AuRbCsP in P2_1/m / r2SCAN meta-GGA / conventional cell volume (8 atoms): 266.6 Å³
Al3In3N4P2 in P3m1 / PET-OMAD-S (machine-learned potential) / conventional cell volume: 192.5 Å³ / number of formula units Z: 1
SnSi3 in Imm2 / DFT-LDA / conventional cell volume: 359.3 Å³ / number of formula units Z: 4
Al6AcBa in Amm2 / r2SCAN meta-GGA / conventional cell volume: 403.2 Å³ / number of atoms in the cell: 16
Ge5HfN8 in I-4 / rev-vdW-DF2 / conventional cell volume (28 atoms): 345.2 Å³ / volume per atom: 12.33 Å³
TiRh3 in Pm-3m / r2SCAN meta-GGA / conventional cell volume: 55.96 Å³ / number of formula units Z: 1
ZnV2Te2O10 in P-1 / r2SCAN meta-GGA / conventional cell volume: 180.6 Å³ / number of formula units Z: 1
Sn4CGe3 in P3m1 / r2SCAN meta-GGA / conventional cell volume: 203.3 Å³ / number of atoms in the cell: 8
Au2BrI in P42cm / rVV10 / conventional cell volume: 243.7 Å³ / number of formula units Z: 2 / volume per atom: 30.46 Å³
MgSrRh4 in F-43m / r²SCAN+rVV10 / conventional cell volume: 416.7 Å³ / number of atoms in the cell: 24
Ga2InPt3La3 in Amm2 / r²SCAN+SOC / conventional cell volume (Z = 2): 404.0 Å³
BaMgSn2O6 in R3 / r2SCAN meta-GGA / conventional cell volume (hexagonal axes, 30 atoms): 397.0 Å³
PtNb5 in Cmmm / DFT (PBEsol) / conventional cell volume: 203.9 Å³ / number of formula units Z: 2 / volume per atom: 16.99 Å³
Nb2Cu2TlRb3O2Te6 in P2_1 / r2SCAN meta-GGA / conventional cell volume (32 atoms): 1070 Å³
CuZr2Sb3 in P-4m2 / DFT (PBEsol) / conventional cell volume: 128.4 Å³ / number of atoms in the cell: 6
Zn5S2Te3 in I-4m2 / LAK / conventional cell volume: 517.8 Å³ / number of formula units Z: 2